First-principles data

[r²SCAN] K1 La1 Na1 Nb1 O5 [P4/nmm], self-trapped hole polaron: self-trapping energy = 0.96 eV, height of the level above the top of the valence band = 2.63 eV, distortion energy E_dist = 1.67 eV
[r2SCAN+rVV10] Li3LaPo3 [R-3]: formation enthalpy = -1.16 eV per atom
[r²SCAN] (GaₓAl₁₋ₓ)₂Se₃ (x = 0.875) [Cc], randomly substituted solid solution: formation enthalpy = -0.74 eV per atom
[HSE06] Mg2SnGeP4 [I-4]: ε_inf = 7.90, optical index n = 2.81, birefringence Δn = 0.095, normal-incidence reflectivity from ε∞ = 0.226, electronic polarizability αe = 31.3 Å³ per formula unit
[r2SCAN+rVV10] As1 P1 Sr2 Zn1 [P2₁/m]: electron effective mass = 0.66 m0
[HSE06] Br10 Mg3 Rb4 [I4/mmm]: calculated E_gap = 4.28 eV
[r2SCAN+D3(BJ)-ATM+SOC] LuTeH [P-6m2], (11-20) surface, 9.6 Å film: CBM depth below vacuum = 3.26 eV
[r²SCAN] Cs2 S3 Si1 [C2/m]: calculated E_gap = 3.42 eV
[r2SCAN+rVV10 with HSE06 band edges] 2D heterostructure MoₓW₁₋ₓS₂ (x = 0.75)/PtSe₂ (remark: this method failed a lab check: barrier for holes): valence band lineup (PtSe₂ measured from Mo₀.₇₅W₀.₂₅S₂) = 0.253 eV
[r²SCAN] As1 O1 Y1 Zn1 [P4/nmm], at a temperature of 600 K: heat-carrier mean free path (median) = 5.8 nm, κ-weighted median phonon speed = 2.6 km/s, median relaxation time τ of the heat carriers = 2.7 ps
[PBEsol] Ca2 Sr1 Te4 Y1 [P2/m]: near-Fermi-level density of states (DOS, window half-width ≈ 0.2 eV) = 0.293 states/eV per atom, Voigt–Reuss–Hill shear modulus = 26.66 GPa, Young's modulus (Voigt–Reuss–Hill average) = 66.82 GPa, Poisson's ratio (Hill) = 0.253, polycrystalline P-wave velocity = 3.971 km/s, S-wave velocity of the polycrystalline material = 2.283 km/s
[r²SCAN] Ge7 Ir3 [Im3̄m], at a temperature of 300 K: cubic force at classical thermal amplitudes (% of harmonic) = 16, 4ph percentage of the scattering rate of heat-carrying modes = 3, coherence contribution to lattice thermal conductivity in percent = 5
[r²SCAN] Cu2Au7 [P-62m]: Cu 3d orbital occupancy per atom = 9.8, mean energy of the filled copper 3d states measured from the Fermi level = -2.28 eV, Au 5d orbital occupancy per atom = 9.8, mean energy of the filled gold 5d states measured from the Fermi level = -4.42 eV
[r²SCAN] Ag1 Au3 La2 Zn4 [P4̄m2]: calculated E_gap = 0.00 eV
[PET-OMAD-S+D3(BJ) (machine-learned potential)] S1 Si1 Te1 [P2₁/c], nanosheet, 2-layer-thick film: cleaving energy = 0.44 J/m^2
[r2SCAN+rVV10] Hg1 Pb4 Se5 [I4/mmm]: reflectivity for light of wavelength 450 nm = 58 %, reflectivity for light of wavelength 550 nm = 51 %, reflectivity for light of wavelength 633 nm = 51 %, reflectivity for light of wavelength 650 nm = 52 %